[r2SCAN+rVV10] K2LiSnCl5 in Cmc21: E above hull = 77 meV atom⁻¹, atomisation energy per atom = 3.33 eV/atom, mass density = 2.58 g cm⁻³, ΔE_f with SOC = -1.830 eV/atom
[r2SCAN+U] potassium manganese iron chloride K2MnFeCl6 in I4/m: E above hull = 19 meV atom⁻¹, mass density = 2.72 g cm⁻³
[r2SCAN+rVV10] C17H14O4 in P-1: E above hull = 249 meV atom⁻¹, atomisation energy per atom = 5.18 eV/atom, mass density = 1.53 g cm⁻³
[r2SCAN+U] hematite (Fe2O3): E above hull = 0.0 meV atom⁻¹, mass density = 5.23 g cm⁻³ [experimental value: density 5.27 g/cm³ (hematite, X-ray)]
[r2SCAN+rVV10] AgHI in C2/m: E above hull = 17 meV atom⁻¹, atomisation energy per atom = 2.48 eV/atom, mass density = 5.00 g cm⁻³, ΔE_f with SOC = -0.155 eV/atom
[r2SCAN+U+rVV10] PbV(OH)2F3 in P-1: E above hull = 4 meV atom⁻¹, mass density = 5.66 g cm⁻³, ΔE_f with SOC = -2.138 eV/atom
[r2SCAN+rVV10] cesium sodium phosphide Cs2NaP7 in P2_1/c: E above hull = 0.0 meV atom⁻¹, atomisation energy per atom = 3.27 eV/atom, mass density = 2.90 g cm⁻³
[r2SCAN+rVV10] C21H23NO5S in P1: E above hull = 218 meV atom⁻¹, atomisation energy per atom = 4.86 eV/atom, mass density = 1.37 g cm⁻³
[DFT (r2SCAN)] Rb3AuH4 in Pmmn: E above hull = 34 meV atom⁻¹, atomisation energy per atom = 2.13 eV/atom, mass density = 4.51 g cm⁻³, ΔE_f with SOC = -0.256 eV/atom
[r2SCAN+rVV10] potassium gallium bromide KGa3Br8 in C2/m: E above hull = 48 meV atom⁻¹, atomisation energy per atom = 2.87 eV/atom, mass density = 3.59 g cm⁻³
[DFT (r2SCAN)] Tl3CuZn2F9 in C2/m: E above hull = 13 meV atom⁻¹, atomisation energy per atom = 3.59 eV/atom, mass density = 7.69 g cm⁻³, ΔE_f with SOC = -2.150 eV/atom
[r2SCAN+U] barium neptunium titanium oxide Ba2NpTiO6 in Fm-3m: E above hull = 13 meV atom⁻¹, mass density = 7.31 g cm⁻³
[r2SCAN+rVV10] ScPSe4 in P-1: E above hull = 0.0 meV atom⁻¹, atomisation energy per atom = 3.96 eV/atom, mass density = 4.30 g cm⁻³
[DFT (r2SCAN)] Li3AlMo2O6(AsO4)2 in P-1: E above hull = 2 meV atom⁻¹, atomisation energy per atom = 5.06 eV/atom, mass density = 4.16 g cm⁻³
[r2SCAN+rVV10] cesium lithium calcium iodide Cs2LiCaI5 in Cmc2_1: E above hull = 15 meV atom⁻¹, atomisation energy per atom = 3.13 eV/atom, mass density = 4.02 g cm⁻³, ΔE_f with SOC = -1.707 eV/atom
[r2SCAN+rVV10] Sr2H2IBr in P4mm: E above hull = 6 meV atom⁻¹, atomisation energy per atom = 3.42 eV/atom, mass density = 4.50 g cm⁻³, ΔE_f with SOC = -1.499 eV/atom
[r2SCAN+rVV10] K2HfCl8 in C2/m: E above hull = 56 meV atom⁻¹, atomisation energy per atom = 3.61 eV/atom, mass density = 2.59 g cm⁻³, ΔE_f with SOC = -1.882 eV/atom
[r2SCAN+rVV10] LuHCl2 in P6_3/mmc: E above hull = 0.0 meV atom⁻¹, atomisation energy per atom = 4.42 eV/atom, mass density = 5.59 g cm⁻³
[r2SCAN+rVV10] C4H10N4O6 in P2_1/c: E above hull = 50 meV atom⁻¹, atomisation energy per atom = 4.53 eV/atom, mass density = 1.74 g cm⁻³
[r2SCAN+rVV10] RbTlAsS3 in C2/m: E above hull = 62 meV atom⁻¹, atomisation energy per atom = 3.18 eV/atom, mass density = 4.32 g cm⁻³, ΔE_f with SOC = -0.582 eV/atom
[r2SCAN+rVV10] Ca2ZnO2Br2 in I4/mmm: E above hull = 40 meV atom⁻¹, atomisation energy per atom = 4.48 eV/atom, mass density = 4.35 g cm⁻³
[r2SCAN+rVV10] Bi2TeSeCl2 in P3m1: E above hull = 17 meV atom⁻¹, atomisation energy per atom = 2.91 eV/atom, mass density = 6.14 g cm⁻³, ΔE_f with SOC = -0.666 eV/atom
[r2SCAN+U] cesium lead chromium fluoride CsPbCrF6 in Imma: E above hull = 9 meV atom⁻¹, mass density = 5.23 g cm⁻³, ΔE_f with SOC = -2.888 eV/atom